First-principles data

Cs2N3Br (P4/mbm, tetragonal), hole carriers
functional: r2SCAN with spin–orbit coupling
highest power factor normalised by the relaxation time at 300 K: 6.7 ×10¹⁰ W/(m K² s)
highest power factor normalised by the relaxation time at 600 K: 11 ×10¹⁰ W/(m K² s)
highest power factor normalised by the relaxation time at 900 K: 12 ×10¹⁰ W/(m K² s)

Cd4BeS5 (I-4, tetragonal), +1.5% (001) biaxial strain
functional: r2SCAN meta-GGA
average volume per atom: 22.9 Å³ per atom

GaPtMg (P63/mmc, hexagonal)
functional: r2SCAN meta-GGA
L* (CIELAB colour): 87
a* (CIELAB colour): -5
b*: 23
CIELAB chroma C*: 23

TaTiAuBaO6 (F-43m, cubic), (211)-oriented surface
functional: r2SCAN meta-GGA
specific surface energy: 0.40 J m-2